DFT results

Within DFT (r2SCAN), ScIn3S6 [R3] is found to have a bulk modulus K of 84 GPa.
SrSi6 [Cmcm] was studied in DFT (r2SCAN), where its bulk modulus K equals 81 GPa.
Within r²SCAN+rVV10, Y5GaTe5 [C2/m] is found to have a bulk modulus K of 51 GPa.
Hf2ZrN [Cmmm] was studied in DFT (r2SCAN), where its bulk modulus K equals 143 GPa.
Within DFT (r2SCAN), NaPaO3 [Pm-3m] is found to have a bulk modulus K of 144 GPa.
Sr2CaPd4Sb3 [P-4m2] was studied in DFT (r2SCAN), where its bulk modulus K equals 72 GPa.
Within DFT (r2SCAN), ordered AgCd0.5Zn0.5 [P4/mmm] is found to have a bulk modulus K of 96 GPa.
Within r²SCAN+rVV10, CuGaSnS4 [P4122] is found to have a bulk modulus K of 89 GPa.
Within r²SCAN+rVV10, BaP4Te2 [Pnma] is found to have a bulk modulus K of 35 GPa.
Within DFT (r2SCAN), BaCaLa2Co [P4/mmm] is found to have a bulk modulus K of 21 GPa.
TiTaRe2 [P3m1] was studied in DFT (r2SCAN), where its bulk modulus K equals 259 GPa.
Within r²SCAN+rVV10, GaGe2Bi [I-42d] is found to have a bulk modulus K of 55 GPa.
Within DFT (r2SCAN), Y3AuZn2 [P4/mmm] is found to have a bulk modulus K of 73 GPa.
VAs2 [I4/mmm] was studied in DFT (PBEsol), where its bulk modulus K equals 137 GPa.
Sc2PtSn [P21/m] was studied in DFT (r2SCAN), where its bulk modulus K equals 103 GPa.
Within r²SCAN+rVV10, InBr3 [C2/m] is found to have a bulk modulus K of 16 GPa.